r2SCAN predicts that Lu3PbC [Pm-3m] has an electronic DOS in a window of about ±0.4 eV centered on the Fermi energy of 0.399 states/eV per atom.